Computed values

trigonal RhPd (0001) surface [P-3m1, no. 164], 8.9-Å-thick slab by DFT (LDA) => electron work function 5.41 eV
cubic Mo3Ir (321) surface [Pm-3n, no. 223] by DFT-r2SCAN => electron work function 4.29 eV
hexagonal La5NiPb3 (0001) surface [P63/mcm, no. 193], terminated by LaNi (out of La2Ni), with La3Pb3 beneath by DFT-r2SCAN => electron work function 2.80 eV
hexagonal Sc6NiTe2 (11-20) surface [P-62m, no. 189], Sc-terminated, with 2 Sc beneath by DFT-r2SCAN => electron work function 3.31 eV
tetragonal NiAu4Zn3 (110) surface [P4/mmm, no. 123], 8.8-Å-thick slab by SOGGA => electron work function 4.89 eV
tetragonal Ta4MoC4 (101) surface [I4/m, no. 87], Ta-terminated, with C and Ta beneath by DFT-r2SCAN => electron work function 3.44 eV
orthorhombic InSn2Sb (110) surface [Pmmn, no. 59] by r2SCAN+rVV10 => electron work function 4.30 eV
hexagonal Au3Sn (10-11) surface [P63/mmc, no. 194] by r2SCAN+rVV10 => electron work function 4.83 eV
orthorhombic YScNi2Zn (100) surface [Imm2, no. 44], 10.3-Å-thick slab by SOGGA => electron work function 3.60 eV
ScTiGa4 [I-4m2], (118) surface by DFT-r2SCAN => electron work function 4.16 eV
tetragonal Ir2Co3 (110) surface [I4/mmm, no. 139], 5.6-Å-thick slab by DFT-HSE06 (remark: doubtful) => electron work function 4.74 eV
hexagonal TiPdGe (10-10) surface [P-62m, no. 189], Pd-terminated, with Ge beneath by DFT-r2SCAN => electron work function 4.41 eV
rhombohedral Mg2Rh3Si (02-21) surface [R-3m, no. 166] by DFT-r2SCAN => electron work function 4.47 eV
hexagonal ScAl3 (10-11) surface [P63/mmc, no. 194], terminated by a half layer of Al, with a half layer of Sc and ScAl3 beneath by DFT-r2SCAN => electron work function 3.97 eV
triclinic Fe13Ge2 (131) surface [P-1, no. 2] by DFT-r2SCAN => electron work function 4.71 eV
hexagonal DyPdZn (11-21) surface [P-62m, no. 189], PdZn-terminated, with Dy beneath by DFT-r2SCAN => electron work function 3.77 eV